DFT results

According to the Bethe-Salpeter equation (on r2SCAN's bands), K4SnO4 in P-1 has a total oscillator strength density of the lowest-lying bright exciton of 0.83 per nm³, an E(S1) − E(T1) of 287.6 meV, an oscillator strength of the first bright exciton along its strongest polarization direction of 2.5 per nm³, a lowest singlet exciton binding energy from the Bethe–Salpeter equation of 1.100 eV, a splitting between the lowest singlet and the lowest bright exciton of 226 meV and a splitting between the lowest singlet and the first non-dark singlet of 7 meV.